Simulation summary

We ran r2SCAN+U shifted to the HSE06 gap on rhombohedral Ba3Mn2IrO9 (R-3m, rhombohedral) and found that its calculated onset above band gap is 0.17 eV, its onset of direct absorption at 10 per μm is 2.17 eV, its direct absorption at 589 nm is 2.1 per μm and its efficiency of an ideal solar cell 0.5 μm thick by direct absorption is 24.4 %.
We ran r2SCAN meta-GGA on the (100) surface of CaCuAl (Imma) and found that its work function is 3.4 eV.